Within r2SCAN, Hf6NiGe2 in P-62m is found to have a formation energy from the elements of -0.56 eV atom⁻¹.
Within r2SCAN+rVV10, monoclinic InAl2As3 in No. 9 is found to have a formation energy from the elements of -0.52 eV atom⁻¹.
Within r2SCAN, for the best-conducting or the mean polarisation, monoclinic La3Ni2Ga3 in No. 12 (remark: above a zero of ε1 at 0.37 eV that is too damped to count) is found to have an E_pl of the lowest plasmon mode (best-conducting or average polarization) of 12.68 eV.
Within r2SCAN, tetragonal CsPrTa2O7 in No. 123 is found to have a compression modulus of 86 GPa.
monoclinic In8Ga3N11 in No. 4 was studied in DD-RSH-CAM with spin-orbit coupling, where its calculated energy gap equals 1.22 eV.
Holes in monoclinic Hf2Se3S3 in No. 6 was studied in HSE06 with spin–orbit coupling, where its absolute Seebeck coefficient S(T = 900 K) at doping level N = 1e+18 cm⁻³ equals 590 uV/K, its absolute Seebeck coefficient S(T = 900 K) at doping level N = 1e+19 cm⁻³ equals 404 uV/K, its absolute Seebeck coefficient S(T = 900 K) at doping level N = 1e+20 cm⁻³ equals 211 uV/K and its absolute Seebeck coefficient S(T = 900 K) at doping level N = 1e+21 cm⁻³ equals 68 uV/K.
Within r2SCAN, tetragonal Ti8NiAu3 in No. 123 is found to have a ħω_p of 2.85 eV, an rms electron group velocity at E_F of 3.25 ×10⁵ m/s, an electrical resistivity times electron MFP of 21.9 ×10⁻¹⁶ Ω m², a min. plasma freq. of 2.60 eV, a plasma frequency along the direction where it is highest of 2.98 eV and a resistivity scaling figure of merit ρλ for the best axis of 19.9 ×10⁻¹⁶ Ω m².
Rb4Pa3US12 in Im-3m was studied in r2SCAN+rVV10, where its largest sphere-integrated spin magnetic moment equals 1.17 μB.